Calculated properties

MACE-MPA-0 (machine-learned potential) gives CrIr (P4/mmm, no. 123) a conventional cell volume of 26.63 Å³ and a number of formula units Z of 1.
r2SCAN gives ZnPb3S3Se (Pmmm) a conventional cell volume (8 atoms) of 199.6 Å³.
MACE-MPA-0 (machine-learned potential) predicts that Ni₆InGaN (F-43m, no. 216) has a conventional cell volume of 421.0 Å³ and a number of formula units Z of 4.
HSE06 gives FrGaSSe (P-1, no. 2) a conventional cell volume of 281.1 Å³, a number of atoms in the cell of 8 and a volume per atom of 35.14 Å³.
r2SCAN predicts that ScIn3O6 (Pc) has a conventional cell volume of 243.3 Å³, a number of formula units Z of 2 and a volume per atom of 12.16 Å³.
r2SCAN gives NaZnAlAs₂ (I-4m2, no. 119) a conventional cell volume (Z = 2) of 220.1 Å³.
r2SCAN gives Mg₂Pd₂PtBi (P4/nmm, no. 129) a conventional cell volume of 220.1 Å³ and a number of atoms in the cell of 12.
BLYP+D3 predicts that GaAl₂P₂As (I-4m2, no. 119) has a conventional cell volume of 266.2 Å³, a number of formula units Z of 2 and a volume per atom of 22.19 Å³.
r2SCAN gives BaCu₈Zn₄ (I4/mmm, no. 139) a conventional cell volume (Z = 2) of 389.0 Å³.
r2SCAN predicts that TmPd₂In (Fm-3m, no. 225) has a conventional cell volume (Z = 4) of 297.8 Å³ and a volume per atom of 18.61 Å³.
r2SCAN-L gives BaMgPd₂In₂ (P-3m1, no. 164) a conventional cell volume of 149.5 Å³ and a number of atoms in the cell of 6.
optB88-vdW gives AgYS₂ (I4₁/amd, no. 141) a conventional cell volume (16 atoms) of 354.7 Å³.
r2SCAN+rVV10 gives Ag₂CdGeTe₄ (P-42₁m, no. 113) a conventional cell volume of 507.5 Å³, a number of formula units Z of 2 and a volume per atom of 31.72 Å³.
PET-OMat-S (machine-learned potential) gives Ca₂PbTiO₆ (I4/m, no. 87) a conventional cell volume (20 atoms) of 258.7 Å³.
r2SCAN+U gives VO (P-6m2) a conventional cell volume of 201.4 Å³, a number of formula units Z of 10 and a volume per atom of 10.07 Å³.
r2SCAN predicts that YAgSn2 (I4/mcm) has a conventional cell volume (Z = 4) of 378.2 Å³ and a volume per atom of 23.64 Å³.
MACE-MPA-0+D3(BJ) (machine-learned potential) predicts that Al₄In₂PSb₅ (Aem2, no. 39) has a conventional cell volume (48 atoms) of 1389 Å³.
PBE gives wurtzite aluminium nitride a conventional cell volume (Z = 2) of 42.67 Å³ and a volume per atom of 10.67 Å³.
OFR2 gives AsTe₂ (P-3m1, no. 164) a conventional cell volume of 81.48 Å³ and a number of formula units Z of 1.
PBEsol+D3 gives Na3SeF (Pm-3m) a conventional cell volume of 88.62 Å³, a number of formula units Z of 1 and a volume per atom of 17.72 Å³.
r2SCAN predicts that CrGa (P2₁, no. 4) has a conventional cell volume (Z = 4) of 117.2 Å³ and a volume per atom of 14.65 Å³.
PBEsol gives CsCd4P2Bi (C2/m) a conventional cell volume of 451.4 Å³ and a number of atoms in the cell of 16.
r2SCAN-L predicts that BaAg2Te2 (I4/mmm) has a conventional cell volume (Z = 2) of 295.5 Å³ and a volume per atom of 29.55 Å³.
r2SCAN predicts that BaZr₄Si₂ (Aea2, no. 41) has a conventional cell volume (Z = 20) of 3718 Å³.